NaCl-type SrSe
functional: SevenNet-l3i5+D3(BJ) (machine-learned potential)
unit cell volume (Z = 4): 240.6 Å³
volume per atom: 30.07 Å³

hexagonal TaMoN2 (P-6)
functional: PBEsol
unit cell volume (12 atoms): 131.3 Å³

YInSe2 (R-3m)
functional: r2SCAN+rVV10
unit cell volume (hexagonal axes, 12 atoms): 336.2 Å³
volume per atom: 28.02 Å³

cubic perovskite BaZrO3
functional: PET-MAD-S 1.6 (machine-learned potential)
unit cell volume: 74.21 Å³
number of atoms in the cell: 5
volume per atom: 14.84 Å³

cubic ZnTiF6 (Fm-3m)
functional: PBEsol+U
unit cell volume: 444.9 Å³
number of formula units Z: 4
volume per atom: 13.90 Å³

Sc2Zn3Ge (R-3m)
functional: r2SCAN+SOC
unit cell volume (hexagonal axes): 300.4 Å³
number of atoms in the cell: 18
volume per atom: 16.69 Å³

hexagonal Pd2Pt2GeSi (P-6m2)
functional: PBE
unit cell volume: 90.20 Å³
number of atoms in the cell: 6

tetragonal RbTcO2F4 (P-42_1m)
functional: r2SCAN+rVV10
unit cell volume (Z = 2): 300.3 Å³

KClO4 (Pnma)
functional: r2SCAN
unit cell volume: 358.6 Å³
number of atoms in the cell: 24

monoclinic Ta5NbN3 (Cm)
functional: LDA
unit cell volume (18 atoms): 231.9 Å³
volume per atom: 12.88 Å³

CdFeSnO4 (Imma)
functional: r2SCAN+U
unit cell volume (Z = 4): 365.1 Å³

hexagonal Nb4InB2P (P-6m2)
functional: r2SCAN+D3(BJ)+SOC
unit cell volume (Z = 1): 121.4 Å³
volume per atom: 15.17 Å³

tetragonal Sr2HoOsO6 (I4/m)
functional: r2SCAN
unit cell volume: 274.4 Å³
number of formula units Z: 2

tetragonal TaNiGa2 (I4/mmm)
functional: PBEsol
unit cell volume (8 atoms): 116.0 Å³
volume per atom: 14.50 Å³

CsCl-type LaHg (Pm-3m)
functional: LDA
unit cell volume (Z = 1): 54.92 Å³
volume per atom: 27.46 Å³

orthorhombic W4IrRh3 (Fmm2)
functional: r2SCAN
unit cell volume: 472.2 Å³
number of atoms in the cell: 32

monoclinic Tl2CS3 (C2/c)
functional: r2SCAN
unit cell volume (Z = 4): 613.6 Å³

ReO3-type WO3
functional: PBEsol
unit cell volume (Z = 1): 54.92 Å³

tetragonal EuB2 (I4/mmm)
functional: HSE12s
remark: not the ground state
unit cell volume (6 atoms): 102.5 Å³

hexagonal Ti6BSnSi (P-6)
functional: PET-OMat-S (machine-learned potential)
unit cell volume: 142.5 Å³
number of formula units Z: 1
volume per atom: 15.84 Å³

tetragonal Th3IrAs2 (P4/nmm)
functional: r2SCAN
unit cell volume (Z = 2): 318.8 Å³
volume per atom: 26.57 Å³

orthorhombic V2N (Pnnm)
functional: PBEsol
unit cell volume (Z = 2): 60.84 Å³

CuAlTe2 (I-42d)
functional: HSE06+D3
unit cell volume: 420.6 Å³
number of atoms in the cell: 16

orthorhombic ordered In0.75Al0.25P (Amm2)
functional: LDA
unit cell volume: 377.3 Å³
number of atoms in the cell: 16